Calculations on trigonal BaLuO<sub>6</sub>I (P312) (+2% (0001) biaxial strain) with MACE-MPA-0 (machine-learned potential) yield a lowest optical-branch frequency at the BZ center (negative for an imaginary mode) of 78.86 cm-1. Calculations on cubic Pd<sub>3</sub>Ag (Pm-3m) (-2.25% (001) biaxial strain) with optB88-vdW yield a lowest optical-branch frequency at the BZ center (negative for an imaginary mode) of 129.4 cm-1. Calculations on tetragonal MoFe<sub>3</sub> (I4/mmm) with EAM (force field) (remark: doubtful: it relaxed to a cell whose proportions differ from the given one's by over 8%) yield a lowest optical-branch frequency at the BZ center (negative for an imaginary mode) of 125.8 cm-1. With r2SCAN+D3(BJ)-ATM, we obtain for tetragonal Sr<sub>2</sub>ScO<sub>3</sub>Cl (P4/nmm) a lowest optical-branch frequency at the BZ center (negative for an imaginary mode) of 55.78 cm-1, a relative permittivity ε<sub>r</sub> (electronic contribution, averaged over directions) of 3.584, a long-wavelength index of refraction (isotropic average) of 1.893 and an optical anisotropy Δn (n<sub>e</sub> − n<sub>o</sub>) of -0.008.